First-principles data

| Formula | Space group | Case | Functional | Result |
|---|---|---|---|---|
| tungsten diarsenide (WAs₂) | C2/m | +1.2% (010) biaxial strain | PET-OMat-S (machine-learned potential) | E_strained − E_unstrained 4.310 meV atom⁻¹; mean in-plane stress (negative in compression) 3.248 GPa |
| LaAgSi | I4₁md | +2.4% (001) biaxial strain | PET-MAD-S 1.6 (machine-learned potential) | E_strained − E_unstrained 9.331 meV atom⁻¹; mean in-plane stress (negative in compression) 2.548 GPa |
| Pb₇S₃Se₃Te | R3m | +2% (0001) biaxial strain | SevenNet-0 (machine-learned potential) | E_strained − E_unstrained 3.740 meV atom⁻¹; mean in-plane stress (negative in compression) 0.997 GPa |
| HfZrPdS₆ | P1 | -2% (010) biaxial strain | SevenNet-l3i5+D3(BJ) (machine-learned potential) | E_strained − E_unstrained 7.712 meV atom⁻¹; mean in-plane stress (negative in compression) -3.104 GPa |
| stannite copper cadmium germanium selenide | I4̄2m | -2% (001) biaxial strain | PBEsol+D3(BJ) | E_strained − E_unstrained 4.054 meV atom⁻¹; mean in-plane stress (negative in compression) -1.432 GPa |
| CdHgSe2 | Cm | +0.75% biaxial strain in the (001) plane | PBEsol | E_strained − E_unstrained 0.547 meV atom⁻¹; mean in-plane stress (negative in compression) 0.416 GPa |
| CaCo2Si2 | I4/mmm | +1% uniaxial strain along [110] | MACE-MPA-0 (machine-learned potential) | E_strained − E_unstrained 0.767 meV atom⁻¹; uniaxial stress σ (positive in tension) 1.599 GPa |
| Mo₃RuCN | Imm2 | ε = +1% along [100], all other strain components zero | PBEsol | E_strained − E_unstrained 2.133 meV atom⁻¹; uniaxial stress σ (positive in tension) 5.961 GPa |
| ZrTiPd | P4/nmm | -0.8% (001) biaxial strain | MACE-MPA-0 (machine-learned potential) | E_strained − E_unstrained 0.666 meV atom⁻¹; mean in-plane stress (negative in compression) -0.741 GPa |
| Sb₄Te₄Se₃S | P1 | uniaxially strained by -1% along [010] | PBEsol | E_strained − E_unstrained 0.338 meV atom⁻¹; uniaxial stress σ (positive in tension) -0.375 GPa |
| YbNi₂Ge₂ | I4/mmm | ε = +3% along [001], all other strain components zero | SevenNet-0 (machine-learned potential) | E_strained − E_unstrained 5.475 meV atom⁻¹; uniaxial stress σ (positive in tension) 3.511 GPa |
| GeI₃ | R3̄ | +1.5% (101̄0) biaxial strain | r2SCAN+D3(BJ) | E_strained − E_unstrained 0.754 meV atom⁻¹; mean in-plane stress (negative in compression) 0.235 GPa |
| Ca₅B₃O₉F | Cm | uniaxially strained by +1.5% along [010] | r2SCAN | E_strained − E_unstrained 1.138 meV atom⁻¹; uniaxial stress σ (positive in tension) 1.936 GPa |
| InSbSeTe₂ | C2/m | uniaxially strained by +3% along [010] | BEEF-vdW | E_strained − E_unstrained 3.828 meV atom⁻¹; uniaxial stress σ (positive in tension) 1.227 GPa |
| MgY₃N | Pm3̄m | +3% (001) biaxial strain | PBEsol | E_strained − E_unstrained 15.93 meV atom⁻¹; mean in-plane stress (negative in compression) 3.542 GPa |
| In₄Al₂P₃Sb₂As | R3 | -2.25% (101̄0) biaxial strain | PET-OMat-S+D3(BJ) (machine-learned potential) | E_strained − E_unstrained 8.484 meV atom⁻¹; mean in-plane stress (negative in compression) -2.205 GPa |
| SnGe₇C₂ | I4̄m2 | -1% (100) biaxial strain | r2SCAN | E_strained − E_unstrained 1.605 meV atom⁻¹; mean in-plane stress (negative in compression) -1.235 GPa |
| potassium sulfhydrate (KHS) | P2₁/m | ε_biax = +2.4% in the (001) plane, all other strains zero | r2SCAN | E_strained − E_unstrained 3.264 meV atom⁻¹; mean in-plane stress (negative in compression) 0.876 GPa |
| beryllium monoxide (BeO) | P4₂/mnm | ε_biax = +2% in the (110) plane, all other strains zero | PBEsol | E_strained − E_unstrained 8.505 meV atom⁻¹; mean in-plane stress (negative in compression) 9.888 GPa |
| Ag2ZrCl6 | R-3 | -2% biaxial strain in the (0001) plane | r2SCAN+D3(BJ) | E_strained − E_unstrained 2.346 meV atom⁻¹; mean in-plane stress (negative in compression) -0.774 GPa |
| B₅P₃AsSb | R3m | strained +5.4% in shear between [11̄00] and [0001] | PBE0 | E_strained − E_unstrained 14.93 meV atom⁻¹; τ 6.672 GPa |
| Sc2GaAlN4 | P4/mmm | +1.2% biaxial strain in the (001) plane | r2SCAN | E_strained − E_unstrained 3.705 meV atom⁻¹; mean in-plane stress (negative in compression) 4.820 GPa |
| WC-type ruthenium monoboride | - | -1% (101̄0) biaxial strain | PET-OMAD-S (machine-learned potential) | E_strained − E_unstrained 4.059 meV atom⁻¹; mean in-plane stress (negative in compression) -6.543 GPa |
| alpha-quartz silicon(IV) oxide | P3₂21 | ε_biax = +2% in the (0001) plane, all other strains zero | Vashishta (force field) | E_strained − E_unstrained 2.677 meV atom⁻¹; mean in-plane stress (negative in compression) 1.639 GPa |